DFT results

With r²SCAN, we obtain for CsCoFeO4 (space group I-4) a max. atomic moment of 3.20 Bohr magnetons, a saturation magnetisation μ_0M_s of 0.00 T and a FM stabilisation energy against the most favourable competing order of -691 meV per magnetic atom. Calculations on WC-type MoP with GGA-PBEsol yield a phonon-limited basal-plane resistivity at room temperature of 11.49 μΩ-cm, a phonon-limited electrical resistivity ρc at room temperature of 8.298 μΩ-cm, an EPC constant λ of 0.266 and an electronic mean free path at room temperature of 11.23 nm. With PET-MAD-S 1.6 (machine-learned potential), we obtain for hexagonal AuLaGe (space group No. 186) (+1.5% biaxial strain parallel to (0001), zero out-of-plane strain) (remark: doubtful) a strain energy Es of 6.400 meV atom⁻¹ and an average in-plane stress (σxx + σyy)/2 (tensile > 0) of 2.745 GPa. With r2SCAN with independent particles and HSE06's gap, we obtain for orthorhombic ordered GeSe₀.₅S₀.₅ (space group No. 26) a theoretical maximum solar cell efficiency for a film 50 nm thick of 9.2 %. Calculations on monoclinic W₂Y₃LuO₁₂ (space group No. 13) with r2SCANh yield a computed energy band gap of 4.52 eV. With rigid-ion Morse (force field), we obtain for orthorhombic ordered Sn₀.₅Si₀.₅O₂ (space group No. 30) a lowest optical phonon frequency at Γ (imaginary shown as negative) of 170.8 cm⁻¹. With r²SCAN, we obtain for Cs2CdSiO4 (space group I-4) a magnetization M of 0.00 μB/atom. Calculations on orthorhombic Sn₃GeTeS₃ (space group No. 31) with HSE yield a computed direct band gap of 1.37 eV. Calculations on tetragonal AgRu₃ (space group No. 123) with GGA-PBEsol yield a K0 of 248 GPa. With r²SCAN, we obtain for ScTaN2 (space group P63/mmc) a V/N of 10.7 Å^3/atom. With GGA-PBEsol, we obtain for HfBe (space group Cmmm) a computed energy band gap of 0.00 eV. With r²SCAN, we obtain for orthorhombic NiCrP₄ (space group No. 18) (spin polarization neglected) a formation energy of -0.28 eV/atom.